First-principles data

compound  space group  functional  result
Nb₂V₅Mo₅  C2/m, no. 12  r2SCAN  states at the Fermi level per eV per atom of its element (Nb 4d) 0.53; states at the Fermi level per eV per atom of its element (V 3d) 0.94; states at the Fermi level per eV per atom of its element (Mo 4d) 0.42
TlAgUTe₃  Cmcm, no. 63  r2SCAN+rVV10  states at the Fermi level per eV per atom of its element (Tl 6s) 0.004; states at the Fermi level per eV per atom of its element (Tl 6p) 0.025; states at the Fermi level per eV per atom of its element (Ag 4d) 0.021; states at the Fermi level per eV per atom of its element (U 6d) 0.14; states at the Fermi level per eV per atom of its element (U 5f) 1.67; states at the Fermi level per eV per atom of its element (Te 5s) 0.006
U₃Fe₂C₅  I4/mmm, no. 139  r2SCAN  states at the Fermi level per eV per atom of its element (U 6d) 0.24; states at the Fermi level per eV per atom of its element (U 5f) 2.13; states at the Fermi level per eV per atom of its element (Fe 3d) 0.60; states at the Fermi level per eV per atom of its element (C 2p) 0.11
Y₃Ni₄In₂  C2/m, no. 12  r2SCAN  states at the Fermi level per eV per atom of its element (Y 4d) 0.67; states at the Fermi level per eV per atom of its element (Ni 3d) 0.54; states at the Fermi level per eV per atom of its element (In 5s) 0.031; states at the Fermi level per eV per atom of its element (In 5p) 0.52
Na₃Pd₃Cd₂  P6̄2m, no. 189  r2SCAN  states at the Fermi level per eV per atom of its element (Pd 4d) 0.13; states at the Fermi level per eV per atom of its element (Cd 4d) 0.007
Sr₂MgAg₃Al₄  P4̄m2, no. 115  r2SCAN  states at the Fermi level per eV per atom of its element (Sr 4d) 0.60; states at the Fermi level per eV per atom of its element (Ag 4d) 0.068; states at the Fermi level per eV per atom of its element (Al 3p) 0.75